DFT results

## tetragonal AgLi2F6 (P42/mnm)
HSE results
magnetic moment: 0.0 μB per atom

## Co3RuAg6Cu6 (Pm), +0.5% uniaxial strain along [100]
r²SCAN results
magnetic moment: 0.4 μB per atom